First-principles data

Task: estimate the HSE06 result for the random-alloy phase of SrZr<sub>0.375</sub>Hf<sub>0.625</sub>O<sub>3</sub> in Pnma.
Answer: computed band gap with SOC 5.67 eV and computed minimum vertical gap between the valence and conduction bands 5.72 eV

Q: What does HSE06 give for the random-alloy phase of Cu<sub>2</sub>ZnSi<sub>0.917</sub>Ge<sub>0.083</sub>Te<sub>4</sub> in I-42m?
A: The computed band gap with SOC is 0.78 eV, the computed minimum vertical gap between the valence and conduction bands is 1.07 eV and the computed band gap bowing parameter is 0.62 eV.

Task: estimate the r2SCAN+U result for Ca2NiPtO6 in P21/c.
Answer: computed band gap with SOC 0.00 eV

Task: estimate the r²SCAN result for Ir<sub>5</sub>ZnIn<sub>2</sub>B<sub>2</sub> in P4/mbm.
Answer: computed band gap with SOC 0.00 eV